We ran DFT (r2SCAN) on La on Hf's site next to S on O's site in monoclinic HfO2 [P21/c] (remark: the host may rearrange around La_Hf–S_O(+3); a level of La_Hf–S_O may be missing) and found that its association energy for La_Hf^- + S_O^4+ → (La_Hf-S_O)^3+ (isolated defects minus complex) is 1.49 eV.

We ran DFT (r2SCAN) on the (Mg_In + F_i) complex in c-indium sesquioxide (remark: Mg_In–F_i can rearrange into a lower defect; F_i can rearrange into a lower defect) and found that its association energy for Mg_In^- + F_i^0 → (Mg_In-F_i)^- (isolated defects minus complex) is 0.38 eV and its association energy for Mg_In^- + F_i^- → (Mg_In-F_i)^2- (isolated defects minus complex) is -0.30 eV.

We ran hybrid DFT (HSE06) on the (Be_Al + V_Al) complex in 2H-aluminum nitride (remark: Be_Al–v_Al(+2) can rearrange into a lower defect; the host may rearrange around Be_Al–v_Al(+2); Be_Al–v_Al can rearrange into a lower defect; v_Al can rearrange into a lower defect) and found that its association energy for EF at the VBM (isolated defects minus complex) is 2.01 eV.

When the (La_Hf + Mg_Hf) complex in ordered Hf0.5Zr0.5O2 [Pc, No. 7] (ordered alloy structure) is calculated with hybrid DFT (HSE06) (remark: the host may rearrange around La_Hf–Mg_Hf(+2); the host may rearrange around La_Hf(+2); the host may rearrange around Mg_Hf(+1); a lower state of Mg_Hf(+1) may be missing), the association energy for Fermi level at the host's own trapped hole's level (isolated defects minus complex) is 0.90 eV.

When the (Zn_Si + O_i) complex in diamond cubic silicon is calculated with hybrid DFT (HSE06), the association energy for Zn_Si^0 + O_i^0 → (Zn_Si-O_i)^0 (isolated defects minus complex) is 0.84 eV, the association energy for Zn_Si^- + O_i^0 → (Zn_Si-O_i)^- (isolated defects minus complex) is 0.21 eV and the association energy for Zn_Si^2- + O_i^0 → (Zn_Si-O_i)^2- (isolated defects minus complex) is -0.13 eV.

We ran hybrid DFT (HSE06) on the (Al_Zn + Ga_Zn) complex in wurtzite zinc(II) oxide and found that its association energy for EF at the VBM (isolated defects minus complex) is -0.59 eV, its association energy for EF at midgap (isolated defects minus complex) is -0.59 eV, its association energy for EF at the CBM (isolated defects minus complex) is -0.59 eV and its association energy for neutral pair from neutral constituents (isolated defects minus complex) is -0.59 eV.

When the (V_Zr + H_i) complex in monoclinic zirconium oxide is calculated with DFT (r2SCAN) (remark: the host may rearrange around v_Zr–H_i(0); the host may rearrange around v_Zr(-1); v_Zr can rearrange into a lower defect), the association energy for V_Zr^- + H_i^+ → (V_Zr-H_i)^0 (isolated defects minus complex) is 1.54 eV.